Calculated properties

With r²SCAN+rVV10 shifted to the HSE06 gap, we obtain for C$_{5}$H$_{3}$Cl$_{2}$HgI$_{2}$N (space group No. 15) a n(589 nm) at 8° from c of 1.95, an index of refraction for b-polarized light (589 nm) of 2.03 and a refractive index at 589 nm for light polarized almost perpendicular to the bc plane of 2.18.